Simulation summary

| compound | symmetry | case | method | result |
|---|---|---|---|---|
| ordered Ba₁.₅Ca₀.₅Pt | C2/m | - | r²SCAN+rVV10 | bulk modulus 16 GPa |
| Sc₂MoO₆ | P4₂/mnm | (110) surface plane, terminated by O over 2 O, from the bulk band edges | hybrid DFT (HSE06) | surface electron affinity 4.89 eV |